| formula | symmetry | theory | remark | result |
|---|---|---|---|---|
| MoGdBa2O6 | C2/m | r²SCAN+U | - | highest phonon frequency 788 cm-1; mean phonon frequency 269 cm-1; Debye temperature of the mean phonon frequency 517 K; widest phonon gap 76 cm-1; zero point energy 50.1 meV/atom; isochoric specific heat at 298 K 0.337 J/(g K) |
| Al4Y2Sr6O15 | C2 | DFT-r2SCAN | - | highest phonon frequency 928 cm-1; highest longitudinal phonon frequency at gamma 928 cm-1; mean phonon frequency 340 cm-1; Debye temperature of the mean phonon frequency 652 K; widest phonon gap 126 cm-1; zero point energy 63.2 meV/atom |
| YPSe3S | P-1 | r²SCAN+rVV10 | - | highest phonon frequency 533 cm-1; highest longitudinal phonon frequency at gamma 533 cm-1; mean phonon frequency 198 cm-1; Debye temperature of the mean phonon frequency 381 K; widest phonon gap 139 cm-1; zero point energy 36.9 meV/atom |
| tetragonal AgCsCl2 | - | r²SCAN+rVV10 | - | highest phonon frequency 242 cm-1; highest longitudinal phonon frequency at gamma 242 cm-1; mean phonon frequency 99 cm-1; Debye temperature of the mean phonon frequency 190 K; widest phonon gap 0 cm-1; zero point energy 18.4 meV/atom |
| MnCs2Te2 | Ibam | r²SCAN+rVV10 | - | highest phonon frequency 197 cm-1; highest longitudinal phonon frequency at gamma 197 cm-1; mean phonon frequency 85 cm-1; Debye temperature of the mean phonon frequency 163 K; widest phonon gap 28 cm-1; zero point energy 15.8 meV/atom |
| CaLa2RhO6 | P21/c | DFT-r2SCAN | may be too low, without LO-TO splitting | highest phonon frequency 643 cm-1 |
| SrAs2O6 | P63/mcm | DFT-r2SCAN | - | highest phonon frequency 780 cm-1; highest longitudinal phonon frequency at gamma 780 cm-1; mean phonon frequency 424 cm-1; Debye temperature of the mean phonon frequency 813 K; widest phonon gap 15 cm-1; zero point energy 78.9 meV/atom |
| BeMgTe2 | Pmn21 | r²SCAN+rVV10 | - | highest phonon frequency 475 cm-1; highest longitudinal phonon frequency at gamma 475 cm-1; mean phonon frequency 213 cm-1; Debye temperature of the mean phonon frequency 408 K; widest phonon gap 101 cm-1; zero point energy 39.6 meV/atom |
| pentalithium aluminate (Li5AlO4) | Pmmn | DFT-r2SCAN | - | highest phonon frequency 856 cm-1; highest longitudinal phonon frequency at gamma 856 cm-1; mean phonon frequency 444 cm-1; Debye temperature of the mean phonon frequency 851 K; widest phonon gap 13 cm-1; zero point energy 82.5 meV/atom |
| Ba3PdSn2O9 | P-3m1 | DFT-r2SCAN | - | highest phonon frequency 758 cm-1; highest longitudinal phonon frequency at gamma 758 cm-1; mean phonon frequency 281 cm-1; Debye temperature of the mean phonon frequency 538 K; widest phonon gap 76 cm-1; zero point energy 52.2 meV/atom |
| Gd6Cs2N2Te7 | C2/m | r²SCAN+rVV10 | - | highest phonon frequency 560 cm-1; highest longitudinal phonon frequency at gamma 555 cm-1; mean phonon frequency 135 cm-1; Debye temperature of the mean phonon frequency 259 K; widest phonon gap 99 cm-1; zero point energy 25.1 meV/atom |
| Ca2TeO5 | C2/c | DFT-r2SCAN | - | highest phonon frequency 788 cm-1; highest longitudinal phonon frequency at gamma 785 cm-1; mean phonon frequency 361 cm-1; Debye temperature of the mean phonon frequency 692 K; widest phonon gap 77 cm-1; zero point energy 67.1 meV/atom |
| Nd3Si2O8Cl | Pnma | DFT-r2SCAN | - | highest phonon frequency 1041 cm-1; highest longitudinal phonon frequency at gamma 1031 cm-1; mean phonon frequency 395 cm-1; Debye temperature of the mean phonon frequency 757 K; widest phonon gap 192 cm-1; zero point energy 73.4 meV/atom |
| TaAgS3 | Cmcm | DFT-r2SCAN | may be too low, without LO-TO splitting | highest phonon frequency 391 cm-1 |
| Bi2NiZrO6 | P21/c | r²SCAN+U | - | highest phonon frequency 644 cm-1; mean phonon frequency 277 cm-1; Debye temperature of the mean phonon frequency 532 K; widest phonon gap 37 cm-1; zero point energy 51.6 meV/atom; isochoric specific heat at 298 K 0.315 J/(g K) |
| Mn2Ba2As2O | C2/m | DFT-r2SCAN | - | highest phonon frequency 526 cm-1; highest longitudinal phonon frequency at gamma 526 cm-1; mean phonon frequency 161 cm-1; Debye temperature of the mean phonon frequency 308 K; widest phonon gap 195 cm-1; zero point energy 29.9 meV/atom |
| MgCaSrP2 | Cmc21 | r²SCAN+rVV10 | - | highest phonon frequency 394 cm-1; highest longitudinal phonon frequency at gamma 394 cm-1; mean phonon frequency 202 cm-1; Debye temperature of the mean phonon frequency 387 K; widest phonon gap 0 cm-1; zero point energy 37.5 meV/atom |
| Rh5InS8 | F-43m | DFT-r2SCAN | may be too low, without LO-TO splitting | highest phonon frequency 411 cm-1 |
| CaZn11 | I41/amd | DFT-r2SCAN | - | highest phonon frequency 237 cm-1; mean phonon frequency 140 cm-1; Debye temperature of the mean phonon frequency 269 K; widest phonon gap 0 cm-1; zero point energy 26.1 meV/atom; isochoric specific heat at 298 K 0.378 J/(g K) |
| NbTaZnO6 | P21212 | DFT-r2SCAN | - | highest phonon frequency 891 cm-1; highest longitudinal phonon frequency at gamma 891 cm-1; mean phonon frequency 370 cm-1; Debye temperature of the mean phonon frequency 710 K; widest phonon gap 0 cm-1; zero point energy 68.9 meV/atom |
| majindeite (Mo3Mg2O8) | - | r²SCAN+U | - | highest phonon frequency 855 cm-1; highest longitudinal phonon frequency at gamma 855 cm-1; mean phonon frequency 417 cm-1; Debye temperature of the mean phonon frequency 799 K; widest phonon gap 59 cm-1; zero point energy 77.5 meV/atom |
| Be2MgTe3 | Cc | r²SCAN+rVV10 | - | highest phonon frequency 488 cm-1; highest longitudinal phonon frequency at gamma 470 cm-1; mean phonon frequency 233 cm-1; Debye temperature of the mean phonon frequency 447 K; widest phonon gap 105 cm-1; zero point energy 43.3 meV/atom |
| PtCr3 | Pm-3n | DFT-r2SCAN | - | highest phonon frequency 280 cm-1; mean phonon frequency 187 cm-1; Debye temperature of the mean phonon frequency 359 K; widest phonon gap 18 cm-1; zero point energy 34.8 meV/atom; isochoric specific heat at 298 K 0.264 J/(g K) |
| TiMnBa2O6 | R-3m | r²SCAN+U | - | highest phonon frequency 735 cm-1; mean phonon frequency 327 cm-1; Debye temperature of the mean phonon frequency 628 K; widest phonon gap 0 cm-1; zero point energy 60.9 meV/atom; isochoric specific heat at 298 K 0.418 J/(g K) |